| Crystal | Symmetry | System | Theory | Remark | Result | measured |
|---|---|---|---|---|---|---|
| Br3 Fr2 Li1 | Cmcm, no. 63 | - | r2SCAN+rVV10 | - | E above hull 10 meV/atom; density 5.19 g cm⁻³; E_form (SOC) -1.897 eV per atom | - |
| Fm-3m Co2MnSi(111) on I41/a SrWO4(112) | - | - | r2SCAN+rVV10 | - | closest atomic contact across the interface 1.90 Å; interface dipole 0.526 eV | - |
| Al1 Ba4 Sn3 | Pmm2, no. 25 | - | r2SCAN meta-GGA | - | shortest Al–Sn bond length 2.87 Å; Sn–Sn nearest-neighbor distance 2.96 Å; shortest Ba–Sn bond length 3.63 Å; shortest Ba–Al bond length 3.66 Å | - |
| Ag2 Pd1 | P-3m1, no. 164 | - | HSE06 hybrid DFT | - | lowest optical-branch frequency at the BZ center (negative for an imaginary mode) 67.65 cm^-1 | - |
| Cd1 Hg4 Sn1 Te8 Zn2 | Cm, no. 8 | - | r2SCAN meta-GGA | - | volume per atom 33.4 Å³/atom | - |
| K6NbTlAs4 | Pnma | - | r2SCAN+rVV10 shifted to the HSE06 gap | - | long-wavelength index of refraction 2.69; clamped-ion dielectric permittivity ε(∞) 7.22; n(589 nm) 3.58; birefringence in the long-wavelength limit 0.314; refractive-index anisotropy at 589 nm 0.838; photon energy hν at the 1 per micron onset of direct absorption 1.86 eV | - |
| Cl6 Pu1 Tl2 | C2/m, no. 12 | - | r2SCAN+rVV10 | has imaginary modes | most negative vibrational frequency of the lattice -16 cm^-1; largest phonon frequency in the Brillouin zone 304 cm^-1 | - |
| Ag1 Bi1 Mg1 | F-43m, no. 216 | - | r2SCAN+rVV10 | - | phonon mean free path at 50% cumulative lattice thermal conductivity at 300 K (BTE, r2SCAN) 28.6 nm; four-phonon scattering rate of heat-carrying phonons normalized to their total rate at 300 K (Boltzmann equation, r2SCAN functional) 26.6 % | - |
| Fm-3m Cu(110) deposited on P42/nmc ZrO2(101), coincidence cell 2 | - | - | r2SCAN+rVV10 with HSE06 band edges | this method failed a lab check: a barrier's change between two metals on one substrate | φBn 1.38 eV; φBp 4.31 eV | Cu on ZrO2: Schottky barrier for electrons 3.25 eV (ALD film on (100) Si, internal photoemission) |
| Mg2Sc2Zr | I4/mmm | - | DFT (PBEsol) | - | density of states within about 0.2 eV of the Fermi energy 0.943 states/eV per atom; Hill-averaged shear modulus GH 34.16 GPa; VRH Young's modulus 84.89 GPa; elastic modulus C11 108.1 GPa; elastic modulus C12 16.15 GPa; elastic modulus C13 42.34 GPa | - |
| P-3m1 SrMg2N2(10-11) on top of P-3m1 SrMg2As2(10-11) | - | - | r2SCAN+rVV10 with HSE06 band edges | - | VBO (film relative to the substrate) 0.0944 eV; CBO (film relative to the substrate) 1.18 eV | - |
| Ga2 Pd1 Pt1 | P21, no. 4 | - | r2SCAN meta-GGA | - | EFG tensor eigenvalue Vzz for Pd 1.27 ×10²¹ V/m²; (Vxx − Vyy)/Vzz at the Pd site 0.37; modulus of the palladium nuclear quadrupole coupling e²Qq/h 20.2 MHz; highest zero-field quadrupole resonance frequency of the Pd nuclei 5.91 MHz | - |
| TlPbGaS3 | Cmcm | - | r2SCAN+rVV10 | - | volume per atom 26.6 Å³/atom | - |
| Au2 Ga2 Sc1 Zr1 | P-6m2, no. 187 | (10-11) surface plane, terminated by a half-occupied layer of Au, with Ga beneath and, on the other side, terminated by a half-occupied layer of Au, with Zr beneath | r2SCAN meta-GGA | - | mean E_surf 1.60 J/m^2; mean direction-averaged surface stress (tensile positive) 0.5 N/m | - |
| KBiHgBr6 | P312 | - | r2SCAN + SOC | - | valence-band spin splitting 45 meV; spin-splitting parameter α of the valence band 0.21 eV Å; energy separation of the spin-split conduction bands 320 meV | - |
| Nb8 O24 Sn1 Sr3 | P1, no. 1 | - | r2SCAN meta-GGA | - | incompressibility 107 GPa | - |
| Ga5 In1 Sb6 | Pmm2, no. 25 | - | rev-vdW-DF2 | doubtful: it includes the strain energy of another functional's geometry | formation energy -0.10 eV per atom | - |
| Ta2Ni7 | C2/m | - | r2SCAN meta-GGA | - | volume per atom 11.8 Å³/atom | - |
| Co6 Fe1 Pt1 | C2/m, no. 12 | - | r2SCAN meta-GGA | - | EFG tensor eigenvalue Vzz for Fe 1.03 ×10²¹ V/m² | - |
| Sc3MgCo2 | P4/mmm | - | r2SCAN meta-GGA | - | real part of the dielectric function at 633 nm 3.4; imaginary part of the relative permittivity at 633 nm 17 | - |
| Al1 Fe2 Ge1 | Fm-3m, no. 225 | - | r2SCAN + SOC | - | orbital magnetic moment of iron with spins along the a axis 0.035 μ_B | - |
| La1 Pd6 Pt6 | Immm, no. 71 | - | r2SCAN meta-GGA | - | volume-normalised absorption cross-section of a small spherical particle in water over 400–700 nm 16 μm²/μm³; volume-normalised absorption cross-section of a small spherical particle in water over 700–1350 nm 3.6 μm²/μm³ | - |
| Mg1 N4 Zr3 | Pm-3m, no. 221 | - | HSE06 hybrid DFT | without LO-TO splitting | highest Γ-point phonon frequency 540 cm^-1 | - |
| La6Sb4O12Se3 | Fd-3m | - | r2SCAN meta-GGA | - | slope of Eg versus pressure -20.9 meV/GPa; calculated band gap volume deformation potential 1.87 eV; calculated derivative of the smallest direct gap with respect to ln V 1.87 eV; incompressibility K 89.3 GPa | - |
| strontium lutetium oxide (SrLu2O4) | Pnma, no. 62 | (001) surface plane, O-terminated, with O and Sr beneath, from the bulk band edges | HSE06 hybrid DFT | - | CBM depth below vacuum 0.91 eV | - |
| Al1 In1 Se3 | Cmc21, no. 36 | neutral Se on the Al site (SeAl), 30-atom cell | HSE06+D3(BJ) | - | calculated largest spacing between adjacent energy levels near the Fermi level 0.951 eV; calculated energy gap between occupied and unoccupied states 0.951 eV; total spin moment per cell 1 μ_B; maximum atom-resolved spin moment 0.346 μ_B | - |
| Ag1 Cu1 O2 | C2/m, no. 12 | substitutional N impurity at the O site (NO) | HSE06 hybrid DFT | - | (+/0) charge transition level above the VBM 0.06 eV; (+/0) charge transition level below the CBM 0.82 eV; (0/−) charge transition level above the VBM 0.26 eV; (0/−) charge transition level below the CBM 0.63 eV | - |
| LiCaPdAgSb2 | R3m | - | r2SCAN+rVV10, for the best-conducting or the mean polarisation | - | lowest plasmon resonance energy (max-conductivity or avg. polarization) 2.06 eV | - |
| Cu2 Ni7 Y3 | R-3m, no. 166 | - | r2SCAN meta-GGA | - | unscreened free-electron (Drude) plasma energy 2.68 eV; smallest principal Drude plasma energy ħω_p 2.61 eV; lowest bulk plasmon energy 10.24 eV; localised surface plasmon Q factor (−ε1/ε2) for 633 nm light 0.39; solar-weighted absorptance of an optically thick sample 36 %; light transmittance τv of a 10 nm layer 24 % | - |
| In5 La6 Mg1 | Cmmm, no. 65 | - | r2SCAN meta-GGA | - | reflectivity at 450 nm 59 %; reflectivity at 550 nm 60 %; reflectivity at 633 nm 55 %; reflectivity at 650 nm 56 % | - |
| Zr2CSe | R3m | - | r2SCAN meta-GGA | - | incompressibility 160 GPa | - |
| Ru2GeSi | P4/mmm | - | r2SCAN meta-GGA | - | EFG tensor eigenvalue Vzz for Ru 0.70 ×10²¹ V/m²; (Vxx − Vyy)/Vzz at the Ru site 0.85; modulus of the ruthenium nuclear quadrupole coupling e²Qq/h 7.75 MHz; highest zero-field quadrupole resonance frequency of the Ru nuclei 2.10 MHz; EFG tensor eigenvalue Vzz for Ge -0.40 ×10²¹ V/m²; (Vxx − Vyy)/Vzz at the Ge site 0.00 | - |